Computed values

r2SCAN gives BaTiIr (space group P4/nmm) a plasma frequency of 2.26 eV, a rms Fermi velocity of 2.57 ×10⁵ m/s, a resistivity times mean free path of 25.8 ×10⁻¹⁶ Ω m², a lowest plasma frequency of 1.09 eV, a highest plasma frequency of 2.66 eV and a resistivity times mean free path along best axis of 18.6 ×10⁻¹⁶ Ω m².

r²SCAN+rVV10 predicts that C₁₈H₁₁F (space group P2₁) has an energy above hull of 279 meV/atom, a cohesive energy of 5.45 eV/atom and a density of 1.35 g/cm³.